First-principles data

* La2Ni3AlSn4 in P-4m2: r2SCAN electrons per atom (filled shells, La 5d) 2.3, band centre from the Fermi level (filled shells, La 5d) -2.42 eV, electrons per atom (filled shells, La 4f) 0.2, band centre from the Fermi level (filled shells, La 4f) -1.58 eV, electrons per atom (filled shells, Ni 3d) 8.9, band centre from the Fermi level (filled shells, Ni 3d) -1.74 eV
* Ba6PTe2Br3 in C2/m: r2SCAN+rVV10 electrons per atom (filled shells, Te 5p) 5.4, band centre from the Fermi level (filled shells, Te 5p) -3.57 eV, electrons per atom (filled shells, Br 4p) 5.8, band centre from the Fermi level (filled shells, Br 4p) -6.13 eV
* BaNi4O8 in R-3m: r2SCAN+U electrons per atom (filled shells, Ba 5p) 5.9, band centre from the valence band top (filled shells, Ba 5p) -11.74 eV, electrons per atom (filled shells, Ni 3d) 8.0, band centre from the valence band top (filled shells, Ni 3d) -4.15 eV, electrons per atom (filled shells, O 2p) 4.9, band centre from the valence band top (filled shells, O 2p) -3.83 eV
* Ba3AuAs in C2/m: r2SCAN+rVV10 electrons per atom (filled shells, Ba 5p) 6.0, band centre from the Fermi level (filled shells, Ba 5p) -14.39 eV, electrons per atom (filled shells, Au 5d) 9.9, band centre from the Fermi level (filled shells, Au 5d) -4.62 eV, electrons per atom (filled shells, As 4s) 1.8, band centre from the Fermi level (filled shells, As 4s) -9.97 eV
* CaNi2Sn2 in C2/m: r2SCAN electrons per atom (filled shells, Ni 3d) 9.0, band centre from the Fermi level (filled shells, Ni 3d) -1.77 eV, electrons per atom (filled shells, Sn 5s) 1.5, band centre from the Fermi level (filled shells, Sn 5s) -7.67 eV, electrons per atom (filled shells, Sn 5p) 3.1, band centre from the Fermi level (filled shells, Sn 5p) -3.03 eV
* Pd8AgGa2 in C2/m: r2SCAN electrons per atom (filled shells, Ga 4p) 2.0, band centre from the Fermi level (filled shells, Ga 4p) -4.09 eV
* C8H20AgBiI5N in P-1: r2SCAN+rVV10 electrons per atom (filled shells, Ag 4d) 9.9, band centre from the valence band top (filled shells, Ag 4d) -2.54 eV, electrons per atom (filled shells, Bi 6s) 2.0, band centre from the valence band top (filled shells, Bi 6s) -10.10 eV, electrons per atom (filled shells, Bi 6p) 2.3, band centre from the valence band top (filled shells, Bi 6p) -3.29 eV
* BaAu2SnSeS3 in P1: r2SCAN+rVV10 electrons per atom (filled shells, Ba 5p) 6.0, band centre from the valence band top (filled shells, Ba 5p) -13.38 eV, electrons per atom (filled shells, Au 5d) 9.6, band centre from the valence band top (filled shells, Au 5d) -3.54 eV, electrons per atom (filled shells, Sn 5s) 1.2, band centre from the valence band top (filled shells, Sn 5s) -9.03 eV